First-principles data

1. RuCuAl4 (space group Cmmm): SevenNet-l3i5 (machine-learned potential) unit cell volume (12 atoms) 170.0 Å³
2. VF2Cl2 (space group P2/c): r2SCAN+D3(BJ) unit cell volume (Z = 2) 193.2 Å³
3. SnPtS3Se (space group C2/m): PET-OMAD-S (machine-learned potential) unit cell volume 539.8 Å³, number of atoms in the cell 24
4. Rh4NiPtAl6 (space group P4/mmm): DFT-PBEsol unit cell volume (Z = 1) 157.5 Å³
5. ordered In0.75Ga0.25Bi (space group P-43m): r2SCAN+rVV10 unit cell volume 289.7 Å³, number of atoms in the cell 8
6. CoPt5Cu4 (space group P4/mmm): hybrid DFT (HSE06) unit cell volume 137.2 Å³, number of atoms in the cell 10
7. BaHfP2O8 (space group P-3m1): MACE-MPA-0 (machine-learned potential) unit cell volume (12 atoms) 188.1 Å³
8. MgZn3O4 (space group R3m): r2SCAN+rVV10 unit cell volume (hexagonal axes) 281.5 Å³, number of formula units Z 3
9. HfNbN2 (space group Pmmn): DFT (r2SCAN) unit cell volume 89.95 Å³, number of formula units Z 2
10. RaCaBr4 (space group C2/m): PET-MAD-S 1.6 (machine-learned potential) unit cell volume 426.8 Å³, number of formula units Z 2, volume per atom 35.57 Å³
11. Ca2CdO3 (space group Immm): DFT (LDA) unit cell volume (Z = 2) 155.8 Å³
12. BaHgSe2 (space group R-3m): DFT (r2SCAN) unit cell volume (hexagonal axes) 528.9 Å³, number of formula units Z 3
13. ordered Hf1.5Ti1.5Ir (space group R32): HISS unit cell volume (hexagonal axes) 416.7 Å³, number of atoms in the cell 24
14. ZnAsP (space group P3m1): MACE-MPA-0 (machine-learned potential) unit cell volume 53.88 Å³, number of atoms in the cell 3
15. HfZrZnIn (space group I4/mmm): rev-vdW-DF2 unit cell volume 318.1 Å³, number of formula units Z 4, volume per atom 19.88 Å³
16. CrB-type NbB (space group Cmcm): PET-OMAD-S (machine-learned potential) unit cell volume (Z = 4) 89.89 Å³, volume per atom 11.24 Å³
17. Y4Ge2N (space group I4/mmm): DFT (r2SCAN) unit cell volume 319.5 Å³, number of formula units Z 2
18. rock-salt LaN (space group Fm-3m): DFT (r2SCAN) unit cell volume 150.2 Å³, number of atoms in the cell 8
19. NbBr5 (space group P-1): HSEsol unit cell volume 392.4 Å³, number of formula units Z 2, volume per atom 32.70 Å³
20. BaGd2PdO5 (space group P4/mbm): PBE+U unit cell volume 263.5 Å³, number of atoms in the cell 18
21. SrLaIrO6 (space group P-31c): DFT (r2SCAN) unit cell volume (Z = 2) 279.7 Å³
22. monoclinic NaSbS2 (space group C2/c): r2SCAN+rVV10 unit cell volume (Z = 4) 377.9 Å³, volume per atom 23.62 Å³
23. CuMnPa2O8 (space group P1): DFT (r2SCAN) unit cell volume (12 atoms) 139.8 Å³
24. ZrTiPt (space group P4/nmm): DFT (r2SCAN) unit cell volume 107.8 Å³, number of formula units Z 2